Computed values

DFT (r2SCAN) predicts that Fe₃Ir₅ (221) (Cmmm, no. 65) has an E_surf of 2.3 J/m².
DFT (r2SCAN) gives TiRhSi (013) (Pnma, no. 62) an E_surf of 2.3 J/m².
DFT (r2SCAN) predicts that the (110) surface of MgMnTiO4 (Imma) has an E_surf of 0.9 J/m².
r²SCAN+rVV10 gives SrCd₂As₂ (10-12) (P-3m1, no. 164) (top layer half a plane of Sr, then Cd) an E_surf of 0.8 J/m².
DFT (r2SCAN) gives the (100) surface of beta-MgPd3 (Pm-3m) an E_surf of 1.6 J/m².
DFT (r2SCAN) gives HT-LiCoO₂ (10-14) (no spin) an E_surf of 1.4 J/m².
DFT (PBEsol) predicts that La₃NiSi₃ (010) (Imm2, no. 44) (6.5 Å film) has an E_surf of 1.4 J/m².
r²SCAN+rVV10 gives the (110) surface of K2TlBiSe3 (P213) (remark: perhaps lowered by a distortion) an E_surf of 0.3 J/m².
DFT (r2SCAN) gives Ni₂GeO₄ (100) (Fd-3m, no. 227) an E_surf of 1.6 J/m².
DFT (PBEsol) predicts that CePdIn₄ (110) (Cmcm, no. 63) (4.4 Å film) has an E_surf of 1.0 J/m².
DFT (r2SCAN) predicts that Hf₂BN (111) (Cmcm, no. 63) has an E_surf of 2.1 J/m².
SevenNet-l3i5 (machine-learned potential) predicts that SrY₂S₃ (11-20) (P-3m1, no. 164) (4.0 Å film) has an E_surf of 0.8 J/m².
BEEF-vdW gives PdNi₂Sn₄ (110) (C2/m, no. 12) (7.8 Å film) (remark: doubtful: it includes the strain energy of another functional's geometry) an E_surf of 0.9 J/m².
DFT (PBEsol) predicts that the (001) surface of MgCd4O5 (I4/m) (9.2 Å film) has an E_surf of 0.7 J/m².
r²SCAN+rVV10 predicts that LiAl₅Sb₄Te₂ (512) (Cm, no. 8) has an E_surf of 0.6 J/m².
DFT (r2SCAN) predicts that BaY₂O₄ (100) (Pnma, no. 62) (top layer half a plane of Ba, then O) has an E_surf of 1.0 J/m².
PET-OMAD-S (machine-learned potential) gives the (311) surface of Cu3Si (Pm-3m) (9.7 Å film) an E_surf of 1.6 J/m².
DFT (r2SCAN) gives ZrTiVCrGe₂ (210) (P2₁/m, no. 11) an E_surf of 1.8 J/m².
DFT (r2SCAN) gives Fe₂Ni (131) (Cmcm, no. 63) (top layer Fe₂Ni, then Fe₂Ni) an E_surf of 2.2 J/m².
DFT (r2SCAN) predicts that La₂Y₃Pd₂ (100) (C2/m, no. 12) (top layer half a plane of Y, then Y and LaPd) has an E_surf of 1.0 J/m².
rev-vdW-DF2 gives Hf₅Te₄ (110) (I4/m, no. 87) (15.0 Å film) (remark: doubtful: it includes the strain energy of another functional's geometry) an E_surf of 0.7 J/m².
DFT (r2SCAN) gives Mg₁₅Cd₈ZnTe₈Se₁₆ (010) (P1, no. 1) an E_surf of 0.3 J/m².
r²SCAN+rVV10 gives ordered In₀.₂₅Ga₀.₇₅Te (30-2) (Pm, no. 6) (remark: may be polar) an E_surf of 0.2 J/m².
DFT (r2SCAN) gives Sr₂LaTa₃O₁₁ (100) (Immm, no. 71) (top layer Sr₂LaTa₃O₁₁, then Sr₂LaTa₃O₁₁) an E_surf of 1.2 J/m².